DFT results

At the r2SCAN meta-GGA level, orthorhombic Ti2TaMn2 in Cmcm, orthorhombic shows a resistivity times mean free path along worst axis of 28.9 ×10⁻¹⁶ Ω m² and a spin polarisation of current of -5 %.

At the r2SCAN meta-GGA level, Mg8Au2Ga in C2/m shows a resistivity times mean free path along worst axis of 15.8 ×10⁻¹⁶ Ω m².

At the r2SCAN meta-GGA level, monoclinic CoNiPd3 in P2_1/m, monoclinic shows a resistivity times mean free path along worst axis of 10.9 ×10⁻¹⁶ Ω m² and a spin polarisation of current of 40 %.

According to r2SCAN meta-GGA, orthorhombic TlRhUS3 in Cmcm, orthorhombic has a resistivity times mean free path along worst axis of 249 ×10⁻¹⁶ Ω m².

At the r2SCAN meta-GGA level, tetragonal Ca2Ni4ZnSn3 in P-4m2, tetragonal shows a resistivity times mean free path along worst axis of 21.1 ×10⁻¹⁶ Ω m².

According to r2SCAN meta-GGA, trigonal Sr6NiAg in P-31c, trigonal has a resistivity times mean free path along worst axis of 56.7 ×10⁻¹⁶ Ω m² and a spin polarisation of current of -26 %.

According to r2SCAN meta-GGA, V5Ru6Ir in Immm has a resistivity times mean free path along worst axis of 25.5 ×10⁻¹⁶ Ω m².

According to r2SCAN meta-GGA, Sc4Pd3Ag in P4/mmm has a resistivity times mean free path along worst axis of 8.99 ×10⁻¹⁶ Ω m².

At the r2SCAN meta-GGA level, hexagonal Sc2MnAl3 in P6_3/mmc, hexagonal shows a resistivity times mean free path along worst axis of 28.4 ×10⁻¹⁶ Ω m² and a spin polarisation of current of 26 %.

According to r2SCAN meta-GGA, Y4Ag3Au in P4/mmm has a resistivity times mean free path along worst axis of 15.0 ×10⁻¹⁶ Ω m².

At the r2SCAN meta-GGA level, Pt2ZnSi2 in C2/m shows a resistivity times mean free path along worst axis of 21.3 ×10⁻¹⁶ Ω m².

At the r2SCAN meta-GGA level, orthorhombic HfIr in Cmcm, orthorhombic shows a resistivity times mean free path along worst axis of 70.9 ×10⁻¹⁶ Ω m².

According to r2SCAN meta-GGA, monoclinic La5Ni2 in C2/c, monoclinic has a resistivity times mean free path along worst axis of 33.6 ×10⁻¹⁶ Ω m².

According to r2SCAN meta-GGA, tetragonal La2MgZn4Ge3 in P-4m2, tetragonal has a resistivity times mean free path along worst axis of 36.7 ×10⁻¹⁶ Ω m².

According to r²SCAN+rVV10, monoclinic Sr8As2N3 in C2/m, monoclinic has a resistivity times mean free path along worst axis of 451 ×10⁻¹⁶ Ω m² and a spin polarisation of current of -38 %.

At the r2SCAN meta-GGA level, Nb4InB2P in P-6m2 shows a resistivity times mean free path along worst axis of 54.9 ×10⁻¹⁶ Ω m².